{"formula": "titanium indium nitride (Ti3InN)", "sg": "Pm-3m", "xc": "HISS", "unit cell volume (5 atoms) [Å³]": 71.30}
{"formula": "Ir5Ni", "sg": "P-6m2", "xc": "PET-OMat-S (machine-learned potential)", "cell volume [Å³]": 84.29, "number of atoms in the cell": 6, "volume per atom [Å³]": 14.05}
{"formula": "Hg2Ag4SiGeS2Te6", "sg": "Cm", "xc": "HSE06 hybrid DFT", "conventional cell volume (32 atoms) [Å³]": 961.6}
{"formula": "ordered PbTe0.8Se0.2", "sg": "I4/mmm", "xc": "r2SCAN+rVV10", "volume of the conventional unit cell (20 atoms) [Å³]": 663.6, "volume per atom [Å³]": 33.18}
{"formula": "W-Cu compound WCu3", "sg": "I4/mmm", "xc": "BEEF-vdW", "volume of the unit cell (8 atoms) [Å³]": 105.3, "volume per atom [Å³]": 13.17}
{"formula": "platinum palladium telluride (PtPdTe4)", "sg": "C2/m", "xc": "r2SCAN meta-GGA", "unit cell volume (Z = 4) [Å³]": 611.7}
{"formula": "HgGeSb2", "sg": "R3m", "xc": "MACE-MPA-0 (machine-learned potential)", "unit cell volume (hexagonal axes, Z = 3) [Å³]": 400.4, "volume per atom [Å³]": 33.36}
{"formula": "trieuropium tetrasulfide (Eu3S4)", "sg": "I-43d", "xc": "B3LYP", "unit-cell volume [Å³]": 698.6, "number of formula units Z": 4}
{"formula": "BaMg26Se27", "sg": "Fm-3m", "xc": "r2SCANh", "cell volume (Z = 4) [Å³]": 4538}
{"formula": "hexagonal tungstia", "sg": "P6/mmm", "xc": "DFT (PBE)", "volume of the conventional unit cell (12 atoms) [Å³]": 183.7, "volume per atom [Å³]": 15.31}
{"formula": "Ba-Zn-Ga compound BaZnGa3", "sg": "I4mm", "xc": "r2SCAN meta-GGA", "unit cell volume (10 atoms) [Å³]": 220.9}
{"formula": "magnesium gallium oxide (Mg3Ga2O6)", "sg": "C2/m", "xc": "HSE06 hybrid DFT", "conventional cell volume [Å³]": 215.8, "number of formula units Z": 2, "volume per atom [Å³]": 9.810}
{"formula": "Y-La compound YLa", "sg": "P-6m2", "xc": "DFT (PBEsol)", "cell volume [Å³]": 65.73, "number of formula units Z": 1, "volume per atom [Å³]": 32.86}
{"formula": "BaLaAgS3", "sg": "Cmcm", "xc": "SevenNet-l3i5 (machine-learned potential)", "unit cell volume [Å³]": 641.9, "number of formula units Z": 4, "volume per atom [Å³]": 26.74}
{"formula": "Mn5Pt3", "sg": "P4/mmm", "xc": "DFT (PBEsol)", "remark": "doubtful", "unit cell volume (Z = 1) [Å³]": 107.9}
{"formula": "Co3Cu3Sb2", "sg": "P4mm", "xc": "PET-OMat-S (machine-learned potential)", "unit-cell volume (Z = 1) [Å³]": 109.1}
{"formula": "A15 Ta3Ge", "xc": "PET-MAD-S 1.6 (machine-learned potential)", "cell volume V [Å³]": 136.4, "number of formula units Z": 2}
{"formula": "L12 Ni3Sn", "sg": "Pm-3m", "xc": "mBEEF", "unit cell volume [Å³]": 49.72, "number of atoms in the cell": 4}
{"formula": "2H-carborundum", "xc": "DFT (PBE)", "unit cell volume [Å³]": 42.00, "number of formula units Z": 2}
{"formula": "SnZn2GeN4", "sg": "Pmn21", "xc": "r2SCANh", "unit cell volume (16 atoms) [Å³]": 196.0}
{"formula": "Ta-Hg compound TaHg3", "sg": "P-6m2", "xc": "HSE06 hybrid DFT", "cell volume V (Z = 1) [Å³]": 81.76}
{"formula": "Sr-Mg-Ga compound Sr3Mg4Ga4", "sg": "Immm", "xc": "r2SCAN meta-GGA", "unit cell volume (22 atoms) [Å³]": 583.2}
{"formula": "ordered Sr0.75Ca0.25O", "sg": "P-43m", "xc": "r2SCAN+D4", "unit cell volume (8 atoms) [Å³]": 164.3}
{"formula": "Ca2Pt4ZnGe3", "sg": "P-4m2", "xc": "r2SCAN meta-GGA", "unit-cell volume (Z = 1) [Å³]": 186.0, "volume per atom [Å³]": 18.60}
{"formula": "silver tantalum oxide (AgTa3O8)", "sg": "Ibam", "xc": "HSE06 hybrid DFT", "conventional cell volume (Z = 4) [Å³]": 531.4}
{"formula": "Sn4TaS5Se5", "sg": "Cm", "xc": "r2SCAN+rVV10", "unit-cell volume (30 atoms) [Å³]": 732.7}
{"formula": "La-Ni-Cu-Cd compound La2NiCuCd4", "sg": "Amm2", "xc": "r2SCAN meta-GGA", "volume of the conventional unit cell [Å³]": 352.3, "number of formula units Z": 2}
{"formula": "beryllium manganese fluoride (BeMnF4)", "sg": "I-42m", "xc": "r2SCAN+U", "unit cell volume (Z = 2) [Å³]": 124.9, "volume per atom [Å³]": 10.41}
{"formula": "KRbH2I4", "sg": "I222", "xc": "HISS", "unit cell volume [Å³]": 592.0, "number of atoms in the cell": 16}
{"formula": "lead iron niobium oxide (Pb2FeNbO6)", "sg": "P4/mmm", "xc": "r2SCAN meta-GGA", "conventional cell volume [Å³]": 128.5, "number of formula units Z": 1}
{"formula": "ordered Sc0.5Al0.5N", "sg": "I-42d", "xc": "DFT (PBEsol)", "volume of the conventional unit cell [Å³]": 196.2, "number of atoms in the cell": 16, "volume per atom [Å³]": 12.26}
{"formula": "manganese cobalt silicide (Mn3Co4Si)", "sg": "I4/mmm", "xc": "r2SCAN meta-GGA", "unit-cell volume [Å³]": 178.9, "number of atoms in the cell": 16, "volume per atom [Å³]": 11.18}